{"compound": "RbH5", "space_group": "No. 12", "method": "DFT-r2SCAN", "electron DOS effective mass [m₀]": 1.3, "conduction-band effective DOS at 300 K [cm^-3]": 3.7e+19, "energy separation to the next conduction band [eV]": 2.12, "m_h* [m₀]": 1.1, "valence-band density-of-states effective mass [m₀]": 2.7, "hole effective density of states (Nv) at 300 K [cm^-3]": 1.1e+20}
{"compound": "CeYCl5", "space_group": "No. 11", "method": "r²SCAN+U", "electron DOS effective mass [m₀]": 11, "conduction-band effective DOS at 300 K [cm^-3]": 9.4e+20, "energy distance to the next-lowest conduction band with the same spin orientation [eV]": 0.00, "energy separation to the opposite-spin conduction band minimum [eV]": 0.17, "m_h* [m₀]": 6.1, "valence-band density-of-states effective mass [m₀]": 5.9}
{"compound": "Mg3SeS2", "space_group": "Immm", "method": "DFT-r2SCAN", "electron DOS effective mass [m₀]": 0.69, "conduction-band effective DOS at 300 K [cm^-3]": 1.4e+19, "energy separation to the next conduction band [eV]": 1.52, "m_h* [m₀]": 0.74, "valence-band density-of-states effective mass [m₀]": 2.8, "hole effective density of states (Nv) at 300 K [cm^-3]": 1.2e+20}
{"compound": "C8H16CaO9P2", "space_group": "C2/c", "method": "r²SCAN+rVV10", "electron DOS effective mass [m₀]": 3.0, "conduction-band effective DOS at 300 K [cm^-3]": 1.3e+20, "energy separation to the next conduction band [eV]": 0.16, "m_h* [m₀]": 12, "valence-band density-of-states effective mass [m₀]": 7.3, "hole effective density of states (Nv) at 300 K [cm^-3]": 5e+20}